DFT results

- PdRh2Al3 (space group P-3m1, No. 164): r²SCAN cell volume V (Z = 1) 81.34 Å³
- RbTlCl4 (space group I41/a, No. 88): r²SCAN cell volume V 799.0 Å³, number of formula units Z 4
- CaN2 (space group I4/mmm, No. 139): r²SCAN cell volume V (6 atoms) 77.28 Å³
- CsTaWO6 (space group Ima2, No. 46): r²SCAN cell volume V (Z = 4) 563.8 Å³
- YZn6Sb (space group P4/mmm, No. 123): r²SCAN cell volume V (8 atoms) 150.2 Å³
- Sb (space group Pm-3m, No. 221): PBE cell volume V (1 atom) 29.99 Å³, volume per atom 29.99 Å³
- Er3GeN2 (space group P63/mmc, No. 194): r²SCAN cell volume V (12 atoms) 201.8 Å³
- MnFe7 (space group Cmmm, No. 65): MEAM (force field) cell volume V (Z = 2) 188.7 Å³, volume per atom 11.80 Å³